Simulation summary

Formula, Symmetry, Method, Average distance between Ba and its 6 nearest neighbours [Å], Average distance between Sr and its 6 nearest neighbours [Å]
BaSrCd4As4, C2/m, PBEsol, 3.231, 3.198